Within WC, lanthanum sulfide in R-3 is found to have a unit-cell volume (hexagonal axes, Z = 6) of 927.9 Å³.
L12 Mg3In in Pm-3m was studied in DFT-r2SCAN, where its unit-cell volume (Z = 1) equals 88.92 Å³.
Within DFT-PBEsol, Co3Fe5 in Pmm2 (remark: doubtful: it relaxed to a cell whose proportions differ from the given one's by over 8%) is found to have a unit-cell volume (8 atoms) of 80.41 Å³.
Ba4HfO8Sn in Cmmm was studied in DFT-PBEsol, where its unit-cell volume (Z = 2) equals 453.8 Å³.
Within DFT-r2SCAN, Pd2AlGe in P21 is found to have a unit-cell volume of 118.9 Å³ and a number of formula units Z of 2.
Within vdW-DF3-opt2, Hf2S8SeTe in P-1 is found to have a unit-cell volume of 270.2 Å³, a number of formula units Z of 1 and a volume per atom of 22.52 Å³.
LuY4 in I4/m was studied in DFT-PBEsol, where its unit-cell volume equals 300.9 Å³, its number of atoms in the cell equals 10 and its volume per atom equals 30.09 Å³.
Ni3Pt in P63/mmc was studied in DFT-PBEsol, where its unit-cell volume equals 93.34 Å³ and its number of formula units Z equals 2.
AgAu2BaZn in I-4m2 was studied in optB86b-vdW, where its unit-cell volume (10 atoms) equals 234.6 Å³.
Fe2NiPt in Pmm2 was studied in PET-OMat-S (machine-learned potential), where its unit-cell volume (Z = 1) equals 50.83 Å³.
V2W3 in R-3m was studied in vdW-DF-cx, where its unit-cell volume (hexagonal axes) equals 221.3 Å³, its number of formula units Z equals 3 and its volume per atom equals 14.75 Å³.
ScAlF6 in Fm-3m was studied in DFT-r2SCAN, where its unit-cell volume equals 443.5 Å³, its number of formula units Z equals 4 and its volume per atom equals 13.86 Å³.